Simulation summary

| Formula | Symmetry | System | Method | Remark | Result |
|---|---|---|---|---|---|
| C15H23AlSi | P-1 | - | r2SCAN+rVV10 | - | ΔE_hull 120 meV per atom; cohesive energy of the solid 4.54 eV atom⁻¹; mass density 1.17 g/cm3 |
| Zr4PtAl | I422 | - | r2SCAN | - | calculated electronic band gap 0.0 eV |
| Ba2Pd4InBi3 | P-4m2 | - | r2SCAN+rVV10 | - | principal component of the electric field gradient at the barium site -1.53 ×10²¹ V/m²; ηQ(Ba) 0.74; magnitude of the Ba quadrupole coupling constant 8.72 MHz; highest zero-field quadrupole resonance frequency of the Ba nuclei 4.74 MHz; principal component of the electric field gradient at the indium site -3.36 ×10²¹ V/m²; ηQ(In) 0.00 |
| K6TlF12 | R-3 | - | r2SCAN | - | average electron effective mass 16.00 m_0 |
| LaSc5Mg4 | P4/mmm | - | r2SCAN | - | product of resistivity and electron mean free path along the least favourable axis 57.9 ×10⁻¹⁶ Ω m² |
| Bi2NiMnO6 | C2/c | (111) surface, ending in O (out of Bi2O2) over Bi2O (out of Bi2O2) and O | r2SCAN+U | - | Ni magnetic moment (topmost sites, within atomic spheres) 1.67 Bohr magnetons; Mn magnetic moment (topmost sites, within atomic spheres) 2.67 Bohr magnetons |
| LaNiGa3 | I4mm | - | HSE06 | - | average volume per atom 19 A^3/atom |
| Co3Pt5 | P4/mmm | neutral Co vacancy, site 2h at 0.5 0.5 0.38, Co-rich | r2SCAN | - | formation enthalpy 1.4 eV |
| indium gallium zinc oxide | P2/m | N on the O site (N_O), an ordered alloy | HSE06 | N_O(+5) may not be converged | net magnetic moment of the defect with charge +5 0 Bohr magnetons |
| Sc2Ti2O7 | Fd-3m | - | r2SCAN | - | mass density 4.20 g/cm3; cohesive energy of the solid 6.88 eV atom⁻¹ |
| Sr2CrTaO6 | I4/m | - | r2SCAN+U shifted to the HSE06 gap | - | E_onset (direct absorption, α = 1/μm) 4.79 eV; calculated absorption edge offset above Eg 0.83 eV; E_onset (direct absorption, α = 10/μm) 5.02 eV; optical absorption coefficient for vertical transitions at a wavelength of 589 nm 0.00 per μm; maximum theoretical PV efficiency for a 0.5-micrometer-thick absorber (direct absorption only) 0.0 % |
| marcasite-type ruthenium diphosphide | - | at 300 K | r2SCAN | - | cubic anharmonic force as a percentage of the harmonic force at classical thermal displacements 11; percentage contribution of four-phonon processes to the scattering of heat-carrying phonons 2; Wigner coherence term as a percentage of total κL 0.00 |
| Sr2PtNpO6 | C2/m | - | r2SCAN shifted to the HSE06 gap | - | calculated absorption edge offset above Eg 0.44 eV; E_onset (direct absorption, α = 10/μm) 2.95 eV; optical absorption coefficient for vertical transitions at a wavelength of 589 nm 0.00 per μm; maximum theoretical PV efficiency for a 0.5-micrometer-thick absorber (direct absorption only) 8.6 % |
| Sr2Zn3InAl4 | P-4m2 | - | r2SCAN | - | absorption cross section per unit volume of a small sphere in water from 400 to 700 nm 12 μm²/μm³; absorption cross section per unit volume of a small sphere in water from 700 to 1350 nm 6.7 μm²/μm³ |
| orthorhombic Rb2PtS2(001)/cubic AlAs(100), lattice match 2 | - | - | r2SCAN+rVV10 | - | work of separation per unit area 0.449 J/m2; shortest interatomic distance across the interface 3.28 angstrom; interfacial dipole -3.53 eV |
| Y2AuSn | Amm2 | - | r2SCAN | - | average volume per atom 26 A^3/atom |
| CsRbOsO4 | I-4 | - | r2SCAN+rVV10 | - | density-of-states mass of conduction electrons 3.9 m_0; conduction-band effective DOS at 300 K 2e+20 cm⁻³; energy separation to the next conduction band 0.23 eV; hole effective mass 18 m_0; effective hole mass for density of states calculations 25 m_0; 300 K effective density of valence-band states NV 3.1e+21 cm⁻³ |
| Mn2FeMoO6 | P1 | - | r2SCAN+U | - | total magnetic moment per atom 0.4 μB per atom |
| Zr2Co2BiSb | P-4m2 | 2 + 2 superlattice | GW (G0W0 from HSE06) | - | calculated electronic band gap 1.1 eV |
| Ca2AgSn | P4/mmm | - | r2SCAN | - | calculated SOC-corrected band gap 0.00 eV |
| Ta2Co3Au2 | R-3m | - | r2SCAN | - | average volume of tantalum atoms by Bader partitioning 13.8 Å3; average volume of cobalt atoms by Bader partitioning 12.2 Å3; average volume of gold atoms by Bader partitioning 20.5 Å3 |
| Mo2N | Pmmn | - | r2SCAN | - | elastic tensor component C44 133 GPa; elastic tensor component C55 26.2 GPa; elastic tensor component C66 170 GPa |
| SrLu2S2H4 | I4/mmm | +0.5% uniaxial strain along [100] | r2SCAN+D3(BJ) | - | strain energy 0.169 meV per atom; tension-positive uniaxial stress 0.753 GPa |
| SrCa2LaNi | P4/mmm | -2.25% biaxial strain in the (100) plane, other dimensions held | SevenNet-l3i5 (machine-learned potential) | without LO-TO splitting | top zone-centre optical mode 212 cm^-1 |